Computed values

formula & space group & case & theory & remark & result \\
\hline
As1.5Ni0.5Se3 & P21/c & random alloy & r²SCAN+rVV10 & The cell didn't keep the structure that is given, since its atoms moved up to 0.9 Å from their sites, so its values are those of a distorted form & alloy formation energy relative to the end members 93.6 meV atom⁻¹; mixing enthalpy interaction parameter 1.248 eV per shared site; net magnetic spin moment μ_spin 0.07 μB/atom; calculated density 5.18 g/cm^3; excess volume over the linear Vegard interpolation between end members 0.4 % \\
In0.667Sc5.333WO12 & R-3 & random alloy & r2SCAN & - & alloy formation energy relative to the end members 7.1 meV atom⁻¹; mixing enthalpy interaction parameter 0.226 eV per shared site; calculated density 5.29 g/cm^3; excess volume over the linear Vegard interpolation between end members 0.1 % \\
ZnTe0.111Se0.889 & F-43m & random alloy & r²SCAN+rVV10 & - & alloy formation energy relative to the end members 8.0 meV atom⁻¹; mixing enthalpy interaction parameter 0.161 eV per shared site; calculated density 5.40 g/cm^3; excess volume over the linear Vegard interpolation between end members 0.0 % \\
CaSn0.625Zr0.375O3 & Pnma & random alloy & r2SCAN & - & alloy formation energy relative to the end members -3.2 meV atom⁻¹; mixing enthalpy interaction parameter -0.069 eV per shared site; calculated density 5.19 g/cm^3; excess volume over the linear Vegard interpolation between end members 0.1 % \\
ZnSnSb1.5As0.5 & I-42d & random alloy & r²SCAN+rVV10 & - & alloy formation energy relative to the end members 13.5 meV atom⁻¹; mixing enthalpy interaction parameter 0.144 eV per shared site; calculated density 5.70 g/cm^3; excess volume over the linear Vegard interpolation between end members 0.0 % \\
Ni0.917Ca0.083Nb2O6 & Pbcn & random alloy & r²SCAN+U & - & alloy formation energy relative to the end members 5.8 meV atom⁻¹; mixing enthalpy interaction parameter 0.679 eV per shared site; net magnetic spin moment μ_spin 0.20 μB/atom; calculated density 5.52 g/cm^3; excess volume over the linear Vegard interpolation between end members 0.2 % \\
GdV0.125Ti0.875O3 & Pnma & random alloy & r²SCAN+U & - & alloy formation energy relative to the end members -0.7 meV atom⁻¹; mixing enthalpy interaction parameter -0.033 eV per shared site; net magnetic spin moment μ_spin 1.18 μB/atom; calculated density 7.12 g/cm^3; excess volume over the linear Vegard interpolation between end members 0.0 % \\
Sc0.75V0.25N & Fm-3m & random alloy & r2SCAN & - & alloy formation energy relative to the end members 17.4 meV atom⁻¹; mixing enthalpy interaction parameter 0.185 eV per shared site; net magnetic spin moment μ_spin 0.00 μB/atom; calculated density 4.68 g/cm^3; excess volume over the linear Vegard interpolation between end members 0.0 % \\
Ni0.667Zn2.333V2O8 & Cmce & random alloy & r²SCAN+U & - & alloy formation energy relative to the end members 0.3 meV atom⁻¹; mixing enthalpy interaction parameter 0.008 eV per shared site; calculated density 4.90 g/cm^3; excess volume over the linear Vegard interpolation between end members 0.0 % \\
SrV0.5Ge0.5O3 & Pm-3m & random alloy & r²SCAN+U & - & alloy formation energy relative to the end members -12.0 meV atom⁻¹; mixing enthalpy interaction parameter -0.241 eV per shared site; net magnetic spin moment μ_spin 0.10 μB/atom; calculated density 5.82 g/cm^3; excess volume over the linear Vegard interpolation between end members 0.8 % \\
PtSeS & P-3m1 & random alloy & r²SCAN+rVV10 & - & alloy formation energy relative to the end members 7.7 meV atom⁻¹; mixing enthalpy interaction parameter 0.046 eV per shared site; calculated density 8.42 g/cm^3; excess volume over the linear Vegard interpolation between end members 1.1 % \\
AgInTe0.2Se1.8 & I-42d & random alloy & r²SCAN+rVV10 & - & alloy formation energy relative to the end members 3.2 meV atom⁻¹; mixing enthalpy interaction parameter 0.070 eV per shared site; calculated density 5.76 g/cm^3; excess volume over the linear Vegard interpolation between end members -0.1 % \\
Hf3GeSi & P4/mbm & random alloy & r2SCAN & - & alloy formation energy relative to the end members 1.8 meV atom⁻¹; mixing enthalpy interaction parameter 0.018 eV per shared site; calculated density 11.52 g/cm^3; excess volume over the linear Vegard interpolation between end members 0.0 % \\
In1.792Ga0.208O3 & R-3c & random alloy & r2SCAN & - & alloy formation energy relative to the end members 15.9 meV atom⁻¹; mixing enthalpy interaction parameter 0.426 eV per shared site; calculated density 7.17 g/cm^3; excess volume over the linear Vegard interpolation between end members 0.2 % \\
Cr0.5Mn0.5B4 & Pnnm & random alloy & r2SCAN & - & alloy formation energy relative to the end members 2.0 meV atom⁻¹; mixing enthalpy interaction parameter 0.039 eV per shared site; net magnetic spin moment μ_spin 0.00 μB/atom; calculated density 4.43 g/cm^3; excess volume over the linear Vegard interpolation between end members 0.0 % \\
YSc3Ir7Ge6 & Im-3m & random alloy & r2SCAN & - & alloy formation energy relative to the end members 4.3 meV atom⁻¹; mixing enthalpy interaction parameter 0.096 eV per shared site; calculated density 12.08 g/cm^3; excess volume over the linear Vegard interpolation between end members 0.0 % \\
SrAg0.75Cu0.25As & P63/mmc & random alloy & r2SCAN & - & alloy formation energy relative to the end members 4.3 meV atom⁻¹; mixing enthalpy interaction parameter 0.069 eV per shared site; calculated density 5.91 g/cm^3; excess volume over the linear Vegard interpolation between end members 0.2 % \\
BaZr0.619Sn0.381O3 & Pm-3m & random alloy & r2SCAN & - & alloy formation energy relative to the end members -13.8 meV atom⁻¹; mixing enthalpy interaction parameter -0.293 eV per shared site; calculated density 6.54 g/cm^3; excess volume over the linear Vegard interpolation between end members -0.1 % \\
In0.622Ga0.378As & F-43m & random alloy & r²SCAN+rVV10 & - & alloy formation energy relative to the end members 16.5 meV atom⁻¹; mixing enthalpy interaction parameter 0.140 eV per shared site; calculated density 5.54 g/cm^3; excess volume over the linear Vegard interpolation between end members -0.1 % \\
Bi0.467As1.533Te3 & R-3m & random alloy & r²SCAN+rVV10 & - & alloy formation energy relative to the end members 10.4 meV atom⁻¹; mixing enthalpy interaction parameter 0.145 eV per shared site; calculated density 6.46 g/cm^3; excess volume over the linear Vegard interpolation between end members 2.5 % \\
Hg0.633V0.367Se & F-43m & random alloy & r²SCAN+rVV10 & - & alloy formation energy relative to the end members 14.1 meV atom⁻¹; mixing enthalpy interaction parameter 0.122 eV per shared site; net magnetic spin moment μ_spin 0.53 μB/atom; calculated density 6.90 g/cm^3; excess volume over the linear Vegard interpolation between end members 0.3 % \\
MoSe1.767Te0.233 & P63/mmc & random alloy & r²SCAN+rVV10 & - & alloy formation energy relative to the end members 7.0 meV atom⁻¹; mixing enthalpy interaction parameter 0.102 eV per shared site; calculated density 6.88 g/cm^3; excess volume over the linear Vegard interpolation between end members 0.7 % \\
Ba2Sn0.889Zr0.111O4 & I4/mmm & random alloy & r2SCAN & - & alloy formation energy relative to the end members -1.5 meV atom⁻¹; mixing enthalpy interaction parameter -0.109 eV per shared site; calculated density 6.53 g/cm^3; excess volume over the linear Vegard interpolation between end members 0.0 % \\
Te0.875Se0.125O3 & R-3c & random alloy & r2SCAN & - & alloy formation energy relative to the end members 8.0 meV atom⁻¹; mixing enthalpy interaction parameter 0.293 eV per shared site; calculated density 6.25 g/cm^3; excess volume over the linear Vegard interpolation between end members 0.0 % \\